Formula, Space group, System, Theory, Result
Rh5In4Sn, #123, -, DFT (r2SCAN), 450 nm reflectance 46 %; 550 nm reflectance 48 %; 633 nm reflectance 46 %; 650 nm reflectance 46 %
Sc7NCl12, #148, (11-20) slab, DFT (r2SCAN), surface ionization potential 4.2 eV
ScZrIrAg, F-43m, -, DFT (r2SCAN), 450 nm reflectance 31 %; 550 nm reflectance 43 %; 633 nm reflectance 44 %; 650 nm reflectance 46 %
Sb2AlNAs2, #164, -, DFT (r2SCAN), calculated energy band gap 0.0 eV